First-principles data

formula	space group	case	functional	remark	result
V₃Mn₂O₈	#12	-	r²SCAN+U	-	11 component of the elastic stiffness tensor in Voigt notation 237 GPa; 12 component of the elastic stiffness tensor in Voigt notation 92.3 GPa; 13 component of the elastic stiffness tensor in Voigt notation 119 GPa; 22 component of the elastic stiffness tensor in Voigt notation 217 GPa; 23 component of the elastic stiffness tensor in Voigt notation 116 GPa; 33 component of the elastic stiffness tensor in Voigt notation 253 GPa
La₅NaS₈	#82	-	r²SCAN+rVV10	-	mean atomic volume 23.6 Å³ per atom
ZrY₂CaO₆	#146	cobalt-for-zirconium substitution (Co(Zr))	HSE06 hybrid DFT	further charges may be stable	ε(2−/−) − Ev 2.76 eV; Ec − ε(2−/−) 3.47 eV; ε(3−/2−) − Ev 5.83 eV; Ec − ε(3−/2−) 0.40 eV
TaNb3N5	Cm	-	r2SCAN meta-GGA	-	ΔHf -1.29 eV/atom
In₂Sr₂O₅	#121	in the unit cell of Ba₂In₂O₅	r2SCAN meta-GGA	-	frequency of the lowest Γ-point optical mode (negative values denote imaginary frequencies) 35.71 cm-1; mean electronic dielectric constant ε∞ 3.969; long-wavelength index of refraction (isotropic average) 1.992; Δn (ne − no) -0.021
Mg3CdTa2Pd18	I4mm	-	MACE-MPA-0 (machine-learned potential)	-	vt (polycrystal) 2.344 km s⁻¹; Debye temperature (elastic) 310.8 K
Zn₂La₃	#127	-	r2SCAN meta-GGA	-	ΔHf -0.20 eV/atom
Pt₃MgO₆	#65	-	r2SCAN meta-GGA	-	bulk elastic modulus 212 GPa
Tc₂SeS₃	#2	-	r²SCAN+rVV10 shifted to the HSE06 gap	-	computed absorption edge offset above Eg 0.11 eV; direct absorption edge (α = 10 μm⁻¹) 1.96 eV; α_dir(589 nm) 23 per μm; photovoltaic efficiency limit of a 0.5 μm film from direct optical transitions 29.7 %
V3MoRu2	Cmmm	-	r2SCAN meta-GGA	-	11 component of the elastic stiffness tensor in Voigt notation 413 GPa; 12 component of the elastic stiffness tensor in Voigt notation 213 GPa; 13 component of the elastic stiffness tensor in Voigt notation 161 GPa; 22 component of the elastic stiffness tensor in Voigt notation 414 GPa; 23 component of the elastic stiffness tensor in Voigt notation 159 GPa; 33 component of the elastic stiffness tensor in Voigt notation 466 GPa
Cr₂FeRbO₈	#62	-	r²SCAN+U	-	magnetization M 0.00 μB per atom
TaInSr₂O₆	#12	mobile electrons	r²SCAN + spin-orbit coupling	-	peak τ-scaled power factor σS²/τ at 300 K 5.7 ×10¹⁰ W/(m K² s); peak τ-scaled power factor σS²/τ at 600 K 11 ×10¹⁰ W/(m K² s); peak τ-scaled power factor σS²/τ at 900 K 16 ×10¹⁰ W/(m K² s)
LuAcSe2	R-3m	-	r²SCAN+rVV10	-	ΔHf -1.99 eV/atom
VAg₂I₃O₁₁	#61	-	GGA-PBE	-	computed bandgap 1.02 eV
AlGa₇O₁₂	#2	magnesium-for-gallium substitution (Mg(Ga)), Wyckoff position 2i (0.28, 0.04, 0.04), at the chemical potential limit that most favours the defect	r²SCAN with HSE06 band edges	further charges may be stable	formation energy with the Fermi level at midgap 0.92 eV
AlGeO₃	#162	nitrogen-for-oxygen substitution (N(O)), in the growth limit that most favours this defect	r²SCAN with HSE06 band edges	-	formation energy with the Fermi level at midgap 3.03 eV
AlCoMnNb	#216	-	r2SCAN meta-GGA	-	electron density-of-states effective mass 3.4 m_e; Nc at 300 K 1.6e+20 cm⁻³; spacing of the two lowest CBs 0.04 eV; hole effective mass mh* 0.80 m_e; hole density-of-states effective mass 2.4 m_e; valence band effective density of states Nv at 300 K 9.6e+19 cm⁻³
ErCsSiS₄	#19	-	r²SCAN and r²SCAN+rVV10	signs depend on the cell's orientation	optical-phonon contribution to the Pockels tensor element r52 0.55 pm/V; optical-phonon contribution to the Pockels tensor element r63 0.17 pm/V; optical-phonon contribution to the Pockels tensor element r41 0.07 pm/V
PdCo₂RbBr₈	#2	-	r²SCAN+U+rVV10	-	mean atoms-in-molecules (AIM) charge on Rb 0.88 e; mean atoms-in-molecules (AIM) charge on Co 1.07 e; mean atoms-in-molecules (AIM) charge on Pd 0.68 e; mean atoms-in-molecules (AIM) charge on Br -0.46 e
Ni₇MnAs₂	#139	-	r2SCAN meta-GGA	-	mean atomic volume 12.4 Å³ per atom
CaScCu2Si2	P-3m1	on the lattice of CaScCu2Ge2	r2SCAN meta-GGA	-	frequency of the lowest Γ-point optical mode (negative values denote imaginary frequencies) 82.81 cm-1
P-6m2 NbN(10-11) on R-3m MgAl2Se4(0001)	-	-	r²SCAN+rVV10	this method failed a lab check: work of separation	work of separation W_sep 0.90 J/m2
ZnIn2SnP4	I-42m	Fe on Sn's site, in the growth that favours it most	r²SCAN with HSE06 band edges	-	formation energy with the Fermi level at midgap 1.63 eV
ZnSnN₂ (zinc tin nitride)	#157	-	r²SCAN+rVV10	-	ΔHf -0.12 eV/atom
BaHfAs2O8	C2/m	-	r2SCAN meta-GGA	doubtful	directional harmonic mean hole mass ⟨1/mh*⟩⁻¹ 3.458 m_e
ZnNa₃	#225	-	HSE06 hybrid DFT	-	computed bandgap 0.00 eV
δ-germanium disulfide	#142	-	r²SCAN+rVV10	-	11 component of the elastic stiffness tensor in Voigt notation 36.9 GPa; 12 component of the elastic stiffness tensor in Voigt notation -3.5 GPa; 13 component of the elastic stiffness tensor in Voigt notation 19.1 GPa; 33 component of the elastic stiffness tensor in Voigt notation 36.1 GPa; 44 component of the elastic stiffness tensor in Voigt notation 22.2 GPa; 66 component of the elastic stiffness tensor in Voigt notation 8.8 GPa
TiCr₂K₂S₆	#12	-	r²SCAN shifted to the HSE06 gap	-	zero-frequency electronic refractive index 2.66; optical permittivity ε_opt 7.05; refractive index at 589 nm 3.93; optical anisotropy Δn in the long-wavelength limit 0.484; birefringence Δn at 589 nm 2.202; direct absorption edge (α = 1 μm⁻¹) 2.00 eV
monolayer WSe₂ on a Pb(111) electrode	-	-	r²SCAN+rVV10	-	unrelaxed interfacial cleavage energy 0.398 J/m2; interlayer distance 3.416 angstrom; contact work function 3.738 eV
Nb3V2Ge3	P63/mcm	-	r2SCAN meta-GGA	-	Fermi-level density of states 0.59 per eV per atom
HfZr12In3	P4/mmm	-	r2SCAN meta-GGA	-	ρ × λ (worst axis) 25.4 ×10⁻¹⁶ Ω m²
AgBSe₂	#15	-	r2SCAN meta-GGA	-	energy above hull (E_hull) 85 meV per atom; cohesive energy of the solid 3.63 eV/atom; density 6.02 g/cm^3